compound & symmetry & functional & net magnetic moment [μB/formula unit] \\
\hline
B2 AlNi & - & PBEsol & 0.00 \\
NbInCs$_{2}$Se$_{4}$ & I$\bar{4}$2m, tetragonal & r²SCAN+rVV10 & 0.00 \\